Calculated properties

ScNb0.35Ta0.65O4 (space group P2/c, No. 13), disordered solid solution by r²SCAN => mixing energy 0.0 meV/atom, interaction parameter -0.001 eV per shared site, density 6.16 g/cm³, volume above Vegard's law 0.0 %
Al0.867B0.133N (space group P63mc, No. 186), disordered solid solution by r²SCAN => mixing energy 112.5 meV/atom, interaction parameter 1.946 eV per shared site, density 3.31 g/cm³, volume above Vegard's law 0.4 %
In0.75Sc0.25N (space group P63mc, No. 186), disordered solid solution by r²SCAN => mixing energy 48.9 meV/atom, interaction parameter 0.521 eV per shared site, density 6.05 g/cm³, volume above Vegard's law 1.2 %
PbSe0.756S0.244 (space group Fm-3m, No. 225), disordered solid solution by r2SCAN+rVV10 => mixing energy 4.1 meV/atom, interaction parameter 0.045 eV per shared site, density 8.07 g/cm³, volume above Vegard's law 0.0 %
BaZr0.762Ti0.238O3 (space group Pm-3m, No. 221), disordered solid solution by r²SCAN => mixing energy 2.7 meV/atom, interaction parameter 0.075 eV per shared site, density 6.14 g/cm³, volume above Vegard's law 0.3 %
Pb0.633Hg0.367Te (space group Fm-3m, No. 225), disordered solid solution by r2SCAN+rVV10 => mixing energy 25.0 meV/atom, interaction parameter 0.215 eV per shared site, density 8.36 g/cm³, volume above Vegard's law 4.3 %
V3Ge0.75Ga0.25 (space group Pm-3n), random alloy by r²SCAN => mixing energy 1.4 meV/atom, interaction parameter 0.030 eV per shared site, net spin moment 0.01 μB/atom, density 6.91 g/cm³, volume above Vegard's law 0.4 %
Nb3Te0.25Bi0.75 (space group Pm-3n), random alloy by r²SCAN => mixing energy -5.1 meV/atom, interaction parameter -0.110 eV per shared site, density 10.24 g/cm³, volume above Vegard's law -0.1 %
Nb0.75Ta0.25S2 (space group P63/mmc, No. 194), disordered solid solution by r2SCAN+rVV10 => mixing energy -2.4 meV/atom, interaction parameter -0.038 eV per shared site, net spin moment 0.00 μB/atom, density 5.07 g/cm³, volume above Vegard's law 0.0 %
SrMo0.75Cr0.25O4 (space group I41/a, No. 88), disordered solid solution by r²SCAN => mixing energy 3.3 meV/atom, interaction parameter 0.104 eV per shared site, density 4.53 g/cm³, volume above Vegard's law 0.2 %
CuIn0.875Ga0.125Se2 (space group I-42d, No. 122), disordered solid solution by r²SCAN => mixing energy 2.5 meV/atom, interaction parameter 0.091 eV per shared site, density 5.67 g/cm³, volume above Vegard's law 0.0 %
ZnTe0.889S0.111 (space group F-43m, No. 216), disordered solid solution by r2SCAN+rVV10 => mixing energy 18.2 meV/atom, interaction parameter 0.368 eV per shared site, density 5.61 g/cm³, volume above Vegard's law -0.2 %